Within r2SCAN meta-GGA, rhombohedral Mg4Rh2Cu [R-3m] is found to have an enthalpy of formation of -0.3 eV per atom.
monoclinic NiRh6Zn [C2/m] was studied in r2SCAN meta-GGA, where its enthalpy of formation equals -0.1 eV per atom.